Simulation summary

| Compound | Symmetry | Method | Result |
|---|---|---|---|
| Ga5SbP6 | P1 | PET-OMAD-S (machine-learned potential) | conventional cell volume 248.9 Å³; number of atoms in the cell 12 |
| Co2LiS4 | Fd-3m, #227 | DFT-r2SCAN | conventional cell volume (Z = 8) 875.3 Å³ |